[PBEsol+DMFT] monoclinic AlNi [C2/m, #12]: electronic specific-heat coefficient γ = 2.046 mJ/(mol K²)